First-principles data

* MgTe [No. 181]: r2SCAN+rVV10 shear modulus 15 GPa, Young's modulus 40 GPa